r2SCAN+rVV10 run on bismuth diselenide (C2/m) finished: cell volume = 335.3 Å³, number of atoms in the cell = 12, volume per atom = 27.94 Å³
DFT-r2SCAN run on BaS3 (P-421m) finished: cell volume = 201.5 Å³, number of atoms in the cell = 8
DFT-r2SCAN run on CaPtGe (P2_13) finished: cell volume (Z = 4) = 268.9 Å³
PET-MAD-S 1.6+D3(BJ) (machine-learned potential) run on AlGaS2F2 (Pm) finished: cell volume = 113.7 Å³, number of formula units Z = 1